We ran SG4 on GeSi10C (space group P3m1) and found that its unit-cell volume is 220.8 Å³ and its number of formula units Z is 1.
We ran SevenNet-0 (machine-learned potential) on bronze-phase titanium(IV) oxide and found that its unit-cell volume is 293.3 Å³ and its number of atoms in the cell is 24.
We ran r2SCAN on BaBeSi (space group P6_3/mmc) and found that its unit-cell volume is 146.4 Å³, its number of formula units Z is 2 and its volume per atom is 24.40 Å³.
We ran r2SCAN+rVV10 on In4AsTe3 (space group I4/mmm) and found that its unit-cell volume is 444.5 Å³ and its number of formula units Z is 2.
When ZnSn3 (space group I4/mmm) is calculated with r2SCAN, the unit-cell volume is 195.9 Å³ and the number of atoms in the cell is 8.
When Zn2OF2 (space group Ibam) is calculated with r2SCAN, the unit-cell volume (20 atoms) is 235.6 Å³.
We ran SevenNet-0 (machine-learned potential) on BaMgAsO4F (space group C2/c) and found that its unit-cell volume is 473.0 Å³ and its number of atoms in the cell is 32.
We ran LDA on TiTaFePt (space group F-43m) and found that its unit-cell volume (Z = 4) is 232.3 Å³.